Simulation summary

orthorhombic Ca2MgSb2 [Cmc21] / r²SCAN with spin–orbit coupling (remark: The undoped crystal's own electrons and holes change the coefficient by 10 μV/K or more up to 10¹⁸ per cm³ at 900 K, and the second set's often at heavier doping and lower temperature too. Those values hang on the gap, and on giving electrons and holes the same relaxation time. r2SCAN usually makes a gap too narrow. HSE06 gives these bands a gap of 0.85 eV) / Seebeck coefficient along a at zero doping and T = 600 K -537 μV K⁻¹ / Seebeck coefficient along a at zero doping and T = 900 K -388 μV K⁻¹ / Seebeck coefficient along b at zero doping and T = 900 K 105 μV K⁻¹ / Seebeck coefficient along c at zero doping and T = 600 K 400 μV K⁻¹ / Seebeck coefficient along c at zero doping and T = 900 K 261 μV K⁻¹
orthorhombic K2NaTeSe2Cl [Amm2] / r²SCAN+rVV10 / K_0 20 GPa
tetragonal Sc2RuBi [P4/mmm] / EV93 (remark: doubtful) / density of electronic states g(E) within roughly 0.2 eV on either side of the Fermi level 0.288 states/eV per atom / mean carrier speed at the Fermi energy 6.756 10⁵ m/s
tetragonal FeCo2CuN [P4/mmm] / r2SCAN / volume scaling exponent of the magnetic moment 0.82 / hydrostatic bulk modulus 196 GPa
alpha-copper pyroarsenate, 300 K / r2SCAN / third- to second-order force ratio F_3/F_2 in percent at classical thermal displacements 16
cubic perovskite RbMgF3 [Pm-3m] / r2SCAN / V_zz at the Rb nucleus 0.00 ×10²¹ V/m² / V_zz at the Mg nucleus 0.00 ×10²¹ V/m² / V_zz at the F nucleus 5.51 ×10²¹ V/m² / quadrupole asymmetry parameter for fluorine 0.00
RbHB2P2O9 [P21/c], at 300 K / r2SCAN / third- to second-order force ratio F_3/F_2 in percent at classical thermal displacements 13
NaCa3CoO6 [R-3c] / r2SCAN / total magnetic moment per atom 0.18 Bohr magnetons per atom
orthorhombic ZrWS5 [Pmn21] / r²SCAN+rVV10 / volumetric mass density 5.20 g/cc / energy relative to the most stable decomposition products 55 meV atom⁻¹ / cohesive energy 5.41 eV/atom
cubic MgZn3Se4 [P-43m], Mg 2p3/2 XPS peak / HSE06 / binding energy relative to the valence band maximum 49.02 eV
rhombohedral LiFeF6 [R-3] / r2SCAN / frequency of the lowest Γ-point optical mode (negative values denote imaginary frequencies) 110.3 cm-1
orthorhombic MnFe2Pb3 [Cmmm] / BEEF-vdW / total magnetic moment per atom 1.32 Bohr magnetons per atom
tetragonal AgCuZnSnSe4 [I-4], holes / r²SCAN with spin–orbit coupling (remark: The undoped crystal's own electrons and holes change the coefficient by 10 μV/K or more up to 10¹⁸ per cm³ at 300 K, up to 10¹⁹ at 600 K and up to 10²⁰ at 900 K, and the second set's often at heavier doping and lower temperature too. Those values, of which some even have their sign reversed, hang on the gap, and on giving electrons and holes the same relaxation time. r2SCAN usually makes a gap too narrow. HSE06 gives these bands a gap of 0.75 eV) / Seebeck coefficient (1e+18 cm⁻³ doping, 900 K) -82 μV K⁻¹ / Seebeck coefficient (1e+19 cm⁻³ doping, 900 K) -16 μV K⁻¹ / Seebeck coefficient (1e+20 cm⁻³ doping, 900 K) 269 μV K⁻¹ / Seebeck coefficient (1e+21 cm⁻³ doping, 900 K) 157 μV K⁻¹
α-quartz silica, S–vacancy defect pair (S_{O}–Va_{O}) / HSE06 / total magnetic moment in charge state 0 0 μB / total magnetic moment in charge state -1 1 μB
orthorhombic Y3Rh2Si2 [Pbcm] / r2SCAN / total magnetic moment per atom 0.09 Bohr magnetons per atom
orthorhombic Ti3MoIr2 [Cmmm] / PBEsol / longitudinal sound velocity v_l (polycrystalline) 5.595 km/s / S-wave velocity of the polycrystalline material 2.950 km/s / θ_D from elastic constants 401.1 K
monoclinic BiHgBr5 [C2/c] / r²SCAN+rVV10 / V_zz at the Bi nucleus -20.5 ×10²¹ V/m² / quadrupole asymmetry parameter for bismuth 0.31 / magnitude of C_Q(Bi) 209 MHz / highest nuclear quadrupole resonance frequency of bismuth 34.6 MHz
monoclinic Cu2CdSnTe3S [Cm] / r2SCAN / total magnetic moment per atom 0.00 Bohr magnetons per atom
SrFeHf2N4 [Cmcm] / r2SCAN / computed band gap E_g 0.00 eV
orthorhombic Nb5Ru6Zn [Cmmm] / r2SCAN / Nb 4d PDOS per atom integrated over occupied states 4.1 / centroid of the occupied Nb 4d PDOS (E_F = 0) -3.43 eV / Ru 4d PDOS per atom integrated over occupied states 7.3 / centroid of the occupied Ru 4d PDOS (E_F = 0) -3.30 eV / Zn 3d PDOS per atom integrated over occupied states 10 / centroid of the occupied Zn 3d PDOS (E_F = 0) -7.45 eV
rhombohedral Ba2GaNbO6 [R-3m] / r²SCAN shifted to the HSE06 gap / lowest photon energy with direct absorption coefficient α_dir ≥ 1 μm⁻¹ 4.94 eV / computed absorption onset relative to the band gap 0.31 eV / lowest photon energy with direct absorption coefficient α_dir ≥ 10 μm⁻¹ 5.30 eV / direct absorption coefficient at 589 nm 0.00 per μm / ideal solar cell efficiency for a 0.5 μm thick absorber with direct absorption only 0.0 %
hexagonal YSH [P-6m2] / SCAN+rVV10 / computed band gap E_g 2.15 eV
Hf8C3N2 [C2/m] / phonons alone in r²SCAN, at 300 K / electron mean free path λ at 300 K (r2SCAN) 5.7 nm
CuGaGe [F-43m] / r2SCAN / E_form 0.03 eV/atom
NbPd9In2 [P4/mmm] / r2SCAN / real part of the dielectric constant at a wavelength of 633 nm -8.4 / ε_2 at 633 nm 41
F [R-3m], at 4 GPa / r²SCAN+D3(BJ) (remark: doubtful: two programs disagree under rVV10) / computed band gap E_g 2.98 eV
tetragonal Fe7Pt3PdNi3 [P4mm] / r2SCAN / second-order elastic constant C13 158.5 GPa / second-order elastic constant C33 288.6 GPa / second-order elastic constant C44 103.4 GPa / largest local spin magnetic moment μ_spin 3.233 μB / ν_H 0.321 / longitudinal sound velocity v_l (polycrystalline) 5.136 km/s
tetragonal Y2TiPt3Ga4 [P-4m2] / r2SCAN / average Bader volume per Y atom 15.7 Å³ / average Bader volume per Ti atom 11.6 Å³ / average Bader volume per Pt atom 26.0 Å³ / average Bader volume per Ga atom 16.0 Å³
rhombohedral Sc4Ir2Pt [R-3m] / r2SCAN / Sc–Ir nearest-neighbor distance 2.73 Å / Sc–Pt nearest-neighbor distance 2.81 Å
monoclinic Mg3ZnGa3 [C2/m] / r2SCAN / unscreened free-electron (Drude) plasma energy 5.36 eV / minimum Drude plasma frequency over polarization directions 4.28 eV / first (lowest) plasmon energy 13.07 eV / solar-weighted absorptance of an optically thick sample 31 % / visible light transmission (VLT) through a 10 nm film 11 % / bandwidth of hyperbolic dispersion 0.00 eV
tetragonal Sc4O3 [I4/mmm], (100) slab / r2SCAN / electron work function 2.38 eV
cubic perovskite BaVO3 / r²SCAN+U / color coordinate L* 54 / a* value -8 / CIELAB yellow-blue coordinate b* -8 / CIELAB chroma C* 11